Calculated properties

Task: estimate the r²SCAN with HSE06 band edges result for the point defect Li_Mg in ordered Mg0.25Cd0.5Zn0.25O (Imma, no. 74) (at the defect's most favorable μ limit).
Answer: formation energy with Fermi level in mid gap 0.66 eV

Task: estimate the r²SCAN+rVV10 with HSE06 band edges result for the point defect Cu_V in sulvanite-type copper vanadium telluride (P-43m, no. 215) (at the defect's most favorable μ limit) (remark: further charges may be stable).
Answer: formation energy with Fermi level in mid gap 0.90 eV

Q: What does r²SCAN with HSE06 band edges give for the point defect V_Zr in ZnZrNb2O8 (P2, no. 3) (at the defect's most favorable μ limit) (remark: further charges may be stable)?
A: The formation energy with Fermi level in mid gap is 3.38 eV.

Q: What does r²SCAN+rVV10 with HSE06 band edges give for a substitutional vanadium impurity at the zirconium site in Cu2ZrTe3 (C2/m, no. 12) (at the defect's most favorable μ limit) (remark: further charges may be stable)?
A: The formation energy with Fermi level in mid gap is 0.42 eV.

Task: estimate the r²SCAN+rVV10 with HSE06 band edges result for the point defect F_Se in high-temperature germanium(IV) selenide (Wyckoff 4e, fractional coordinates (0.23, 0.12, 0.9), defect formation energy minimized over allowed chemical potentials).
Answer: formation energy with Fermi level in mid gap 0.99 eV

Task: estimate the r²SCAN with HSE06 band edges result for the point defect As_Se in Tb3ONSe2 (C2/m, no. 12) (Wyckoff 4i, x = 0.37, y = 0, z = 0.53, growth conditions giving the defect its lowest formation energy) (remark: further charges may be stable).
Answer: formation energy with Fermi level in mid gap 1.12 eV

Q: What does r²SCAN with HSE06 band edges give for the point defect V_Cs in caesium hydroxide (CsOH) (Pnma, no. 62) (at the defect's most favorable μ limit) (remark: further charges may be stable)?
A: The formation energy with Fermi level in mid gap is 0.34 eV.

Task: estimate the r²SCAN+rVV10 with HSE06 band edges result for the point defect F_Te in HgGa4Sb4Te (R3m, no. 160) (at the defect's most favorable μ limit).
Answer: formation energy with Fermi level in mid gap 0.90 eV

Q: What does r²SCAN with HSE06 band edges give for the point defect P_Ge in ordered Ge0.125Si0.875 (P-43m, no. 215) (at the defect's most favorable μ limit)?
A: The formation energy with Fermi level in mid gap is 0.17 eV.

Task: estimate the r²SCAN with HSE06 band edges result for Al on As's site in AlAsO4 (P3121) (in the growth that favours it most) (remark: further charges may be stable).
Answer: formation energy with Fermi level in mid gap 3.46 eV

Q: What does r²SCAN with HSE06 band edges give for interstitial H in ErMoO4Cl (C2/m) (in the growth that favours it most)?
A: The formation energy with Fermi level in mid gap is 0.77 eV.

Task: estimate the r²SCAN with HSE06 band edges result for the point defect Al_Zn in wurtzite-stannite copper zinc silicon selenide (at the defect's most favorable μ limit).
Answer: formation energy with Fermi level in mid gap 0.88 eV

Task: estimate the r²SCAN with HSE06 band edges result for the point defect Al_Ge in Ca2Ge3O8 (C2/m, no. 12) (4h site at (0, 0.26, 0.5), under the most favorable growth conditions for the defect) (remark: further charges may be stable).
Answer: formation energy with Fermi level in mid gap 0.99 eV

Q: What does r²SCAN+rVV10 with HSE06 band edges give for the point defect V_Te in zinc-blende cadmium(II) telluride (at the defect's most favorable μ limit) (remark: further charges may be stable)?
A: The formation energy with Fermi level in mid gap is 1.80 eV.

Q: What does r²SCAN+rVV10 with HSE06 band edges give for the point defect V_O in C8H13CdCl2N5O4 (P-1, no. 2) (2i site at (0.45, 0.95, 0.71), in equilibrium with the host's decomposition products) (remark: Its formation energy is below zero at every Fermi level, so either the crystal takes up this defect in bulk, or a competing phase that would limit it isn't listed)?
A: The formation energy with Fermi level in mid gap is -0.32 eV.

Task: estimate the r²SCAN with HSE06 band edges result for the point defect V_O in bismuth sesquioxide (Bi2O3) (P21/c, no. 14) (Wyckoff 4e, fractional coordinates (0.22, 0.56, 0.57), defect formation energy minimized over allowed chemical potentials).
Answer: formation energy with Fermi level in mid gap 0.55 eV

Q: What does r²SCAN with HSE06 band edges give for the point defect Li_i in gamma-tellurium(IV) oxide (at the defect's most favorable μ limit) (remark: further charges may be stable)?
A: The formation energy with Fermi level in mid gap is 0.80 eV.

Task: estimate the r²SCAN with HSE06 band edges result for the point defect Be_Al in CaFe2O4-type magnesium aluminium oxide (growth environment most conducive to this defect, lattice site 4c (0.09, 0.25, 0.9)) (remark: further charges may be stable).
Answer: formation energy with Fermi level in mid gap 1.48 eV

Task: estimate the r²SCAN+rVV10 with HSE06 band edges result for the point defect V_S in antimony thiophosphate (SbPS4) (P-1, no. 2) (Wyckoff 2i, x = 0.2, y = 0.87, z = 0.75, growth conditions giving the defect its lowest formation energy) (remark: further charges may be stable).
Answer: formation energy with Fermi level in mid gap 0.99 eV

Task: estimate the r²SCAN with HSE06 band edges result for the point defect V_Ag in Ag4HgGe2S7 (Cc, no. 9) (Wyckoff position 4a at (0.21, 0.31, 0.07), chemical potentials most favourable to the defect).
Answer: formation energy with Fermi level in mid gap 0.37 eV

Task: estimate the r²SCAN+rVV10 with HSE06 band edges result for Se on S's site in Zn2P2S6 (C2/m) (site 8j at 0.25 0.33 0.25, in the growth that favours it most) (remark: further charges may be stable).
Answer: formation energy with Fermi level in mid gap 0.07 eV

Q: What does r²SCAN with HSE06 band edges give for Sr vacancy in SrSc2S4 (Pnma) (in the growth that favours it most)?
A: The formation energy with Fermi level in mid gap is 0.44 eV.

Q: What does r²SCAN with HSE06 band edges give for N on S's site in CuMg2GaS4 (I-42m) (in the growth that favours it most) (remark: further charges may be stable)?
A: The formation energy with Fermi level in mid gap is 1.95 eV.

Task: estimate the r²SCAN with HSE06 band edges result for the point defect V_Sb in MgTa2Ir3Sb3 (Cc, no. 9) (Wyckoff position 4a at (0.24, 0.08, 0.76), chemical potentials most favourable to the defect) (remark: further charges may be stable).
Answer: formation energy with Fermi level in mid gap 4.06 eV

Task: estimate the r²SCAN with HSE06 band edges result for Zr on Mg's site in Mg4ZrN4 (P-1) (site 2i at 0.24 0.55 0.93, in the growth that favours it most) (remark: further charges may be stable).
Answer: formation energy with Fermi level in mid gap -0.77 eV

Task: estimate the r²SCAN with HSE06 band edges result for F on O's site in Ba2BiO4 (P1) (site 1a at 0.63 0.63 0.18, in the growth that favours it most) (remark: further charges may be stable).
Answer: formation energy with Fermi level in mid gap 0.56 eV

Q: What does r²SCAN with HSE06 band edges give for the point defect N_O in Na2BeSiO4 (P21/c, no. 14) (Wyckoff 4e, fractional coordinates (0.44, 0.17, 0.93), defect formation energy minimized over allowed chemical potentials) (remark: further charges may be stable)?
A: The formation energy with Fermi level in mid gap is 1.98 eV.

Task: estimate the r²SCAN with HSE06 band edges result for Ca vacancy in SrCaZnP2 (Cmc21) (in the growth that favours it most).
Answer: formation energy with Fermi level in mid gap 1.91 eV

Q: What does r²SCAN with HSE06 band edges give for the point defect Si_Al in Ca3Al2P4 (C2/c, no. 15) (at the defect's most favorable μ limit) (remark: further charges may be stable)?
A: The formation energy with Fermi level in mid gap is 0.57 eV.

Task: estimate the r²SCAN with HSE06 band edges result for the point defect V_Ca in calcium magnesium diphosphate (CaMgP2O7) (P-1, no. 2) (at the defect's most favorable μ limit).
Answer: formation energy with Fermi level in mid gap -0.28 eV

Task: estimate the r²SCAN+rVV10 with HSE06 band edges result for the point defect Te_Cd in ordered Mg0.75Cd0.25Te (P-4m2, no. 115) (at the defect's most favorable μ limit).
Answer: formation energy with Fermi level in mid gap 1.52 eV

Task: estimate the r²SCAN+rVV10 with HSE06 band edges result for S on O's site in C6H4Ag2N2O5 (P21/c) (site 4e at 0.27 0.04 0.38, in equilibrium with the phases into which the crystal would decompose).
Answer: formation energy with Fermi level in mid gap 0.70 eV